Crystal & Symmetry & Functional & Remark & B/G & Longitudinal sound velocity [km/s] & Sound velocity v$_T$ (shear mode) [km/s] & Mean acoustic wave velocity [km/s] & Debye temperature [K] & κ$_{min}$ [W m⁻¹ K⁻¹] \\
\hline
Cu$_3$AgZn$_4$ & P4/mmm, #123 & r2SCAN & metallic, and in good metals electrons carry most of the heat & 3.78 & 4.41 & 1.95 & 2.20 & 277 & 0.83 \\
BaMg$_2$MnSe$_4$ & Cmcm, #63 & r²SCAN+rVV10 & - & 2.48 & 4.12 & 2.11 & 2.37 & 243 & 0.55 \\
Pt$_8$B$_2$P & C2/m, #12 & r2SCAN & metallic, and in good metals electrons carry most of the heat & 3.79 & 3.93 & 1.74 & 1.96 & 241 & 0.70 \\
ScRh$_2$Ir & Cmmm, #65 & r2SCAN & metallic, and in good metals electrons carry most of the heat & 2.02 & 5.53 & 3.02 & 3.37 & 408 & 1.1 \\
Ba$_4$Bi$_3$O$_{10}$ & I4/mmm, #139 & r2SCAN & metallic, and in good metals electrons carry most of the heat & 1.97 & 4.92 & 2.71 & 3.02 & 347 & 0.86 \\
Y$_5$Rh$_{15}$B$_4$ & P4/mmm, #123 & r2SCAN & metallic, and in good metals electrons carry most of the heat & 2.29 & 5.64 & 2.96 & 3.32 & 402 & 1.1 \\
Pd$_6$GeSb & P4/mmm, #123 & r2SCAN & metallic, and in good metals electrons carry most of the heat & 3.31 & 4.58 & 2.13 & 2.40 & 286 & 0.79 \\
Ba2BiCu4O8 & Cmmm & r2SCAN & metallic, and in good metals electrons carry most of the heat & 2.48 & 5.09 & 2.61 & 2.92 & 362 & 1.0 \\